Calculated properties

crystal	space group	system	experiment	functional	remark	result
AlCd2AgSe4	Cm, no. 8	-1.5% uniaxial strain along [100]	-	HSE06	-	volume 26.8 Å³ per atom
RhMnAs	P-62m, no. 189	-	-	r²SCAN	-	colour CIELAB (L*) 75; colour CIELAB (a*) 1; colour CIELAB (b*) 0.00; colour CIELAB (C*) 1
TaAg3Se3S	R3m, no. 160	-	-	r2SCAN+rVV10	-	shear modulus 9.9 GPa; Young's modulus 26.1 GPa; Poisson ratio 0.32; density 5.63 g/cm³; hydrostatic bulk modulus 24.3 GPa; universal anisotropy index 2.0
C24H20I2N4O10	P-1, no. 2	-	-	r2SCAN+rVV10	-	computed band gap 1.49 eV
Ga3AuV12	Pmmm, no. 47	-	-	r²SCAN	-	states at the Fermi level per eV per atom of its element (V 3d) 1.07; states at the Fermi level per eV per atom of its element (Au 5d) 0.18; states at the Fermi level per eV per atom of its element (Ga 4s) 0.017; states at the Fermi level per eV per atom of its element (Ga 4p) 0.25
corundum aluminum(III) oxide	-	C hopping between interstitial positions, charge state +4	-	HSE06	r2SCAN's barrier changed by +0.65 eV from the smaller supercell to the larger, so it may not be converged in the cell's size; r2SCAN's value in the smaller cell, where this and the later corrections are taken, differs from the larger cell's by 0.65 eV; this method missed its lab check	migration barrier (in all three dimensions) 4.10 eV
Pt2Co3	P-3m1, no. 164	-1.5% biaxial strain in the (0001) plane	-	PBEsol	-	mean in-plane stress, positive in tension -8.979 GPa
VBiAgO5	P-1, no. 2	-	-	r2SCAN shifted to the HSE06 gap	-	computed onset above band gap 0.07 eV; onset of direct absorption at 10 per μm 1.95 eV; efficiency of an ideal solar cell 0.5 μm thick by direct absorption 22.4 %
GaNi4Y	Cmmm, no. 65	-	-	r²SCAN	-	bulk modulus 155 GPa
CoFeMn2Ba2P4	C222, no. 21	-	-	PET-OMat-S (machine-learned potential)	-	volume 18.5 Å³ per atom
ZrSnTe	P4/nmm	-	-	r²SCAN	-	states at the Fermi level per eV per atom of its element (Zr 4d) 0.50; states at the Fermi level per eV per atom of its element (Sn 5s) 0.014; states at the Fermi level per eV per atom of its element (Sn 5p) 0.077; states at the Fermi level per eV per atom of its element (Te 5s) 0.004; states at the Fermi level per eV per atom of its element (Te 5p) 0.041
Sn3Rh2NiSc2La	Amm2, no. 38	-	-	r²SCAN	-	states at the Fermi level per eV per atom of its element (Sn 5p) 0.37
strontium orthogermanate	P21/c, no. 14	Tb atom occupying a Sr lattice site (Tb_Sr), site 4e at 0.02 0.0 0.3, in the growth that favours it most	-	r2SCAN with HSE06 band edges	-	formation energy with Fermi level in mid gap -0.14 eV
C9H13NO3	P-1, no. 2	-	-	r2SCAN+rVV10	-	mean Bader charge (C) 0.43 e; mean Bader charge (H) 0.09 e; mean Bader charge (O) -1.25 e; mean Bader charge (N) -1.30 e
SnIn7Ba2	P-4m2, no. 115	-	-	r²SCAN	-	electrons per atom (filled shells, Ba 5p) 6.0; band centre from the Fermi level (filled shells, Ba 5p) -14.53 eV; electrons per atom (filled shells, In 5s) 1.2; band centre from the Fermi level (filled shells, In 5s) -5.80 eV; electrons per atom (filled shells, In 5p) 2.2; band centre from the Fermi level (filled shells, In 5p) -3.00 eV
CuCeKTe4	P4/nmm, no. 129	-	-	r2SCAN+rVV10	-	computed band gap 0.00 eV
Pb3S2Se	Cm, no. 8	neutral Se vacancy (V_Se) (site 2 of 2), 36-atom cell, from the pure elements	-	HSE06	doubtful: it includes the strain energy of another functional's geometry	defect formation energy 2.41 eV
C15H15ClCuN3	Cmc21	-	-	r2SCAN+rVV10	-	mean electron mass 8.30 electron masses
Bi2CaBa3O9	P-3m1, no. 164	mobile holes (h⁺)	-	r2SCAN+SOC	The undoped crystal's own electrons and holes change the coefficient by 10 μV/K or more up to 10¹⁹ per cm³ at 600 K and up to 10²⁰ at 900 K, and the second set's often at heavier doping and lower temperature too. Those values, of which some even have their sign reversed, hang on the gap, and on giving electrons and holes the same relaxation time. r2SCAN usually makes a gap too narrow. HSE06 gives these bands a gap of 1.38 eV	highest power factor over relaxation time (300 K) 29 ×10¹⁰ W/(m K² s); highest power factor over relaxation time (600 K) 46 ×10¹⁰ W/(m K² s); highest power factor over relaxation time (900 K) 54 ×10¹⁰ W/(m K² s)
Ag2BaGeSe2S2	C2, no. 5	-	-	r2SCAN+rVV10 and r2SCAN	signs depend on the cell's orientation	piezoelectric strain coefficient (d34) 0.6 pC/N; piezoelectric strain coefficient (d36) -2.1 pC/N
potassium tetrahydridoborate	P42/nmc, no. 137	-	KBH4 (Fm-3m): formation enthalpy = -229 kJ/mol	PBE0	-	energy of formation -0.42 eV per atom
LaCuO3(01-12)/IrGe(001) stack	-	-	-	r2SCAN+rVV10	-	work of separation 3.14 J/m²; shortest distance across 1.82 Å; contact potential 1.61 eV
Al3Fe4Si	I4/mmm, no. 139	(001) face	-	r²SCAN	-	surface energy 2.20 J/m²
Zn3Se2S	Cc	-	-	r²SCAN	-	electronic permittivity 6.08; ionic permittivity 3.12; refractive index 2.47; birefringence 0.002; reflectance below the gap 0.179; electronic polarisability 19.5 Å³ per formula unit